{"formula": "As4I2S5", "sg": "P1", "xc": "r2SCAN+D4", "magnetic moment [μB/formula unit]": 0.00}
{"formula": "In2TeSe2", "sg": "Cm", "xc": "PBE", "magnetic moment per formula unit [μB]": 0.00}
{"formula": "CdLa", "sg": "Pmma", "xc": "PBEsol", "magnetic moment per formula unit [μB]": 0.00}
{"formula": "La5Ni2Sb", "sg": "I4/mcm", "xc": "r²SCAN", "total spin moment [μB/formula unit]": 0.68}
{"formula": "Br5F2Fe3", "sg": "C2/m", "xc": "r2SCAN+U+rVV10", "net moment per formula unit [μB]": 0.00}
{"formula": "Br6Hf2Po", "sg": "C2/m", "xc": "r2SCAN+rVV10", "total magnetic moment per formula unit [μB]": 0.00}
{"formula": "CaCoIO6", "sg": "P312", "xc": "r²SCAN", "net moment per formula unit [μB]": 0.00}
{"formula": "BaMo6O12", "sg": "R-3", "xc": "r²SCAN", "magnetic moment per formula unit [μB]": 0.00}
{"formula": "CoPtTiZn", "sg": "I-4m2", "xc": "r²SCAN", "total magnetization per formula unit [Bohr magnetons]": 0.00}
{"formula": "BeSe4Zn3", "sg": "I-42m", "xc": "r²SCAN", "magnetic moment [μB/formula unit]": 0.00}
{"formula": "MoO3Sn", "sg": "R3m", "xc": "r2SCAN+rVV10", "total magnetic moment [μB per formula unit]": 1.47}
{"formula": "InLaMnO5", "sg": "Pbam", "xc": "r2SCAN+U", "remark": "the magnetic order is undecided", "magnetic moment [μB/formula unit]": 3.00}